Simulation summary

Crystal	Space group	Method	Remark	Result
Pd₂Yb	Fd3̄m, #227	DFT-LDA	-	unit-cell volume 408.0 Å³; number of atoms in the cell 24; volume per atom 17.00 Å³
SnGa₄Se₇	Pc, #7	MS2	-	unit-cell volume 647.3 Å³; number of formula units Z 2
rhombohedral Sb	-	vdW-DF-cx	-	conventional cell volume (hexagonal axes, 6 atoms) 184.1 Å³
Ga₄TeSe₃	Cm, #8	rev-vdW-DF2	-	unit cell volume (32 atoms) 850.1 Å³; volume per atom 26.56 Å³
NiCo₂RuSi₈	C2/m, #12	SevenNet-0 (machine-learned potential)	-	conventional cell volume 325.3 Å³; number of formula units Z 2
Sc₂SiSe₅	C2/m, #12	r2SCAN+rVV10	-	unit-cell volume 1569 Å³; number of formula units Z 8
Zn₂NH	Fddd, #70	DFT (PBEsol)	doubtful: it relaxed to a cell whose proportions differ from the given one's by over 8%	unit-cell volume (32 atoms) 323.2 Å³
In₈Au₂Ir₂CaSr₃	Cm, #8	PET-OMat-S (machine-learned potential)	-	unit cell volume 803.2 Å³; number of atoms in the cell 32
C₃H₇N₄Cl	C2/c, #15	r2SCAN+rVV10	-	unit cell volume (60 atoms) 560.4 Å³
In₆AgZnAu₄Y₄Ca₂	Imm2, #44	DFT (PBEsol)	-	unit cell volume 799.6 Å³; number of atoms in the cell 36
Ba₂As	I4/mmm, #139	SevenNet-l3i5 (machine-learned potential)	-	conventional cell volume 468.8 Å³; number of atoms in the cell 12; volume per atom 39.07 Å³
CeCs₂O₃	Cmc2₁, #36	r2SCAN meta-GGA	-	volume of the unit cell (24 atoms) 577.4 Å³
MoW	Cmmm, #65	DFT (PBE)	-	cell volume V 191.6 Å³; number of formula units Z 6
leiteite (ZnAs₂O₄)	-	r2SCAN+rVV10	-	volume of the unit cell 394.8 Å³; number of atoms in the cell 28
YCo2B2	I4/mmm	r2SCAN meta-GGA	-	cell volume 117.9 Å³; number of formula units Z 2
Fe₂BaO₄	Cmc2₁, #36	r2SCAN meta-GGA	-	cell volume V (56 atoms) 861.8 Å³